Crystal  Symmetry  Theory  Result
AsP₂Zr₄  Cmcm, no. 63  r2SCAN meta-GGA  mean Bader charge (Zr) 1.43 e; mean Bader charge (As) -1.78 e; mean Bader charge (P) -1.97 e
CsAg2RuBr8  P-1  r2SCAN+rVV10  mean Bader charge (Cs) 0.87 e; mean Bader charge (Ag) 0.54 e; mean Bader charge (Ru) 1.08 e; mean Bader charge (Br) -0.38 e
Fe₄Pd₅Pt₄  I4/m, no. 87  r2SCAN meta-GGA  mean Bader charge (Fe) 0.88 e; mean Bader charge (Pd) -0.28 e; mean Bader charge (Pt) -0.53 e
Ni8Zn2Sn  C2/m  r2SCAN meta-GGA  mean Bader charge (Ni) -0.13 e; mean Bader charge (Zn) 0.27 e; mean Bader charge (Sn) 0.54 e
KPZn  P6̄m2, no. 187  r2SCAN+rVV10  mean Bader charge (K) 0.77 e; mean Bader charge (Zn) 0.43 e; mean Bader charge (P) -1.19 e
Ag₃As₂Fr₃  R3̄m, no. 166  r2SCAN+rVV10  mean Bader charge (Fr) 0.72 e; mean Bader charge (Ag) -0.13 e; mean Bader charge (As) -0.88 e
BaPtPuS₃  Cmcm, no. 63  r2SCAN meta-GGA  mean Bader charge (Ba) 1.47 e; mean Bader charge (Pt) -0.26 e; mean Bader charge (Pu) 1.84 e; mean Bader charge (S) -1.01 e
Au₂MgMn  P4/mmm, no. 123  r2SCAN meta-GGA  mean Bader charge (Mg) 1.63 e; mean Bader charge (Mn) 0.93 e; mean Bader charge (Au) -1.28 e
HfNb₃Ta₄  P4/mmm, no. 123  r2SCAN meta-GGA  mean Bader charge (Hf) 0.85 e; mean Bader charge (Ta) -0.26 e; mean Bader charge (Nb) 0.06 e
NaRbSe₄W  P2₁/m, no. 11  r2SCAN+rVV10  mean Bader charge (Rb) 0.83 e; mean Bader charge (Na) 0.88 e; mean Bader charge (W) 1.46 e; mean Bader charge (Se) -0.79 e
Sc2ZrRh3Ge3  Amm2  r2SCAN meta-GGA  mean Bader charge (Sc) 1.60 e; mean Bader charge (Zr) 1.65 e; mean Bader charge (Rh) -0.89 e; mean Bader charge (Ge) -0.73 e
PdSi₂Y₂  C2/m, no. 12  r2SCAN meta-GGA  mean Bader charge (Y) 1.61 e; mean Bader charge (Pd) -1.11 e; mean Bader charge (Si) -1.05 e